Simulation summary

We ran r²SCAN+U on V3TiLi3O8 (C2/m) and found that its computed smallest direct band-gap energy E_g,dir is 1.34 eV.